1. 4H-silicon carbide, As–S complex (As_{Si}–S_{C}): HSE06 total spin moment for q = +3 0 μB, total spin moment for q = +2 1 μB, total spin moment for q = +1 0 μB